We ran r2SCAN meta-GGA on NbSi2Zr (Pmc21) and found that its mean Bader charge (Zr) is 1.39 e, its mean Bader charge (Nb) is 0.84 e and its mean Bader charge (Si) is -1.12 e.
When Br6CdPb (R-3) is calculated with BEEF-vdW (remark: without LO-TO splitting), the top optical phonon is 138 cm⁻¹.
We ran r2SCAN meta-GGA on AgAuLa (Pmma) and found that its plasma frequency is 4.19 eV, its rms Fermi velocity is 4.63 ×10⁵ m/s, its resistivity times mean free path is 14.3 ×10⁻¹⁶ Ω m², its lowest plasma frequency is 3.76 eV, its highest plasma frequency is 4.59 eV and its resistivity times mean free path along best axis is 11.4 ×10⁻¹⁶ Ω m².
We ran r2SCAN meta-GGA on Ca2Ge3Mg6 (P-62m) and found that its volume is 23.6 Å³ per atom.
When Ga4Y3Zn7 (C2/m) is calculated with r2SCAN meta-GGA, the states at the Fermi level per eV per atom of its element (Y 4d) is 0.59, the states at the Fermi level per eV per atom of its element (Zn 3d) is 0.010, the states at the Fermi level per eV per atom of its element (Ga 4s) is 0.023 and the states at the Fermi level per eV per atom of its element (Ga 4p) is 0.21.
When Au6Ge2Mg (C2/m) is calculated with r2SCAN meta-GGA, the states at the Fermi level per eV per atom of its element (Au 5d) is 0.076, the states at the Fermi level per eV per atom of its element (Ge 4s) is 0.073 and the states at the Fermi level per eV per atom of its element (Ge 4p) is 0.40.
When TaAuAl (I4mm) is calculated with r2SCAN meta-GGA, the energy of formation is -0.26 eV per atom.
When Bi3Ho8O8Te (P-3m1) is calculated with r2SCAN meta-GGA, the density is 9.65 g/cm³, the energy above competing phases is 113 meV/atom and the states at Fermi level is 0.18 per eV per atom.
When LiNb5Ru6 (Immm) is calculated with r2SCAN meta-GGA, the net moment is 0.00 μB per atom.
When ordered Hf1.5Ti0.5Pd (P4mm) (-1.6% biaxial strain in the (001) plane) is calculated with DFT-LDA, the calculated band gap is 0.00 eV.
We ran r2SCAN meta-GGA on B4KLi3O8 (R-3) and found that its energy of formation is -2.54 eV per atom.
When LiO13V6 (C2/m) is calculated with r2SCAN+U, the electrons per atom (filled shells, V 3d) is 3.0, the band centre from the Fermi level (filled shells, V 3d) is -4.33 eV, the electrons per atom (filled shells, O 2p) is 4.8 and the band centre from the Fermi level (filled shells, O 2p) is -4.53 eV.
When C12H6O2Br4 (C2) is calculated with r2SCAN+rVV10, the electron mass (at 22° from the normal to the ab plane) is 2.1 m_e, the electron mass (along b) is 3.5 m_e and the electron mass (at 7° from [10−1]) is 8.1 m_e.
When monoclinic Cu2SiS3 (Cc) (+5.4% shear strain between [010] and [100]) is calculated with DFT (PBEsol), the energy relative to the unstrained cell is 6.594 meV/atom and the shear stress is 2.281 GPa.
When Cd5Cl12Mg (C2/m) is calculated with r2SCAN with spin–orbit coupling, the valence spin splitting is 0.00 meV, the valence spin splitting coefficient α is 0.00 eV Å, the conduction spin splitting is 0.00 meV and the conduction spin splitting coefficient α is 0.00 eV Å.
When TmPdGa (Pnma) is calculated with r2SCAN meta-GGA, the reflectance (450 nm) is 42 %, the reflectance (550 nm) is 55 %, the reflectance (633 nm) is 62 % and the reflectance (650 nm) is 61 %.